DFT results

formula & space group & method & result \\
\hline
CdCN$_{2}$ & R$\bar{3}$m, #166 & r2SCAN+SOC & volume of the unit cell (hexagonal axes, 12 atoms) 105.0 Å³; volume per atom 8.750 Å³ \\
AgIn & P4/mmm, #123 & LDA & volume of the unit cell 38.12 Å³; number of atoms in the cell 2 \\
cubic BaTiO3 & Pm-3m & PBEsol & volume of the unit cell (5 atoms) 62.57 Å³; volume per atom 12.51 Å³ \\
HfZrMnCu & F$\bar{4}$3m, #216 & r2SCAN & volume of the unit cell (Z = 4) 261.1 Å³; volume per atom 16.32 Å³ \\
V$_{2}$Al$_{3}$ & P$\bar{1}$, #2 & HISS & volume of the unit cell 70.33 Å³; number of formula units Z 1 \\
SrSn$_{2}$Te$_{3}$ & P$\bar{3}$m1, #164 & PET-OMat-S (machine-learned potential) & volume of the unit cell (6 atoms) 209.3 Å³ \\
ErZn$_{5}$ & P6/mmm, #191 & MACE-MPA-0 (machine-learned potential) & volume of the unit cell (Z = 1) 99.57 Å³ \\
helvite (Be$_{3}$Mn$_{4}$Si$_{3}$O$_{12}$S) & - & HSE06 & volume of the unit cell (46 atoms) 568.1 Å³; volume per atom 12.35 Å³ \\